{"formula": "Pd2AgF6", "sg": "No. 12", "xc": "r2SCAN", "magnetic moment on the silver atom [Bohr magnetons]": 0.47, "magnetic moment on the palladium atom [Bohr magnetons]": 0.07}
{"formula": "U2CoC2H", "sg": "No. 71", "xc": "r2SCAN", "magnetic moment on the uranium atom [Bohr magnetons]": 1.29, "magnetic moment on the cobalt atom [Bohr magnetons]": -1.05, "magnetic moment on the carbon atom [Bohr magnetons]": -0.10}
{"formula": "BaCeMnN4", "sg": "P21/m", "xc": "r2SCAN", "magnetic moment on the cerium atom [Bohr magnetons]": 0.39, "magnetic moment on the manganese atom [Bohr magnetons]": 0.56}
{"formula": "K2Zn3AcF12", "sg": "R-3m", "xc": "r2SCAN", "magnetic moment on the zinc atom [Bohr magnetons]": 0.12}
{"formula": "Ce4Li6F19", "sg": "No. 197", "xc": "r²SCAN+U", "magnetic moment on the cerium atom [Bohr magnetons]": 0.72}
{"formula": "Ag5SrBa12", "sg": "No. 71", "xc": "r2SCAN", "magnetic moment on the strontium atom [Bohr magnetons]": -0.14}
{"formula": "ZrPaSe4", "sg": "No. 12", "xc": "r²SCAN+rVV10", "magnetic moment on the protactinium atom [Bohr magnetons]": 0.68, "magnetic moment on the zirconium atom [Bohr magnetons]": 0.09}
{"formula": "Ce3BiO4", "sg": "P4/mmm", "xc": "r²SCAN+U", "magnetic moment on the bismuth atom [Bohr magnetons]": -0.03, "magnetic moment on the oxygen atom [Bohr magnetons]": -0.03}